Simulation summary

Within AM05, LaTlF4 in P4/mmm is found to have a cell volume of 110.2 Å³ and a number of atoms in the cell of 6. Within PBEsol, C15 Rh2Sr is found to have a cell volume (24 atoms) of 442.8 Å³ and a volume per atom of 18.45 Å³. WFeZn2O6 in P1 was studied in r2SCAN+U, where its cell volume equals 109.0 Å³ and its number of formula units Z equals 1. tetragonal YC2 in I4/mmm was studied in r²SCAN, where its cell volume equals 83.57 Å³ and its number of atoms in the cell equals 6. Within PBEsol, Cd3F2BrCl3 in Fmm2 is found to have a cell volume (Z = 4) of 987.0 Å³. Within PBEsol, Cd4MgS5 in R3m is found to have a cell volume (hexagonal axes) of 730.7 Å³, a number of formula units Z of 3 and a volume per atom of 24.36 Å³. MgZn2O3 in C2/m was studied in MACE-MPA-0 (machine-learned potential), where its cell volume (Z = 4) equals 240.4 Å³. Within PBE, SnHgNP in P3m1 is found to have a cell volume of 87.59 Å³, a number of atoms in the cell of 4 and a volume per atom of 21.90 Å³. Mn2HoSi2 in I4/mmm was studied in SCAN+rVV10, where its cell volume (Z = 2) equals 152.8 Å³. α-GaLiO2 in R-3m was studied in PET-MAD-S 1.6 (machine-learned potential), where its cell volume (hexagonal axes, Z = 3) equals 105.5 Å³. MgPbSeTe in R3m was studied in PET-OMAD-S (machine-learned potential), where its cell volume (hexagonal axes) equals 322.4 Å³ and its number of formula units Z equals 3. Al4NiSc in P21/m was studied in r2SCAN+rVV10, where its cell volume equals 191.1 Å³, its number of atoms in the cell equals 12 and its volume per atom equals 15.92 Å³.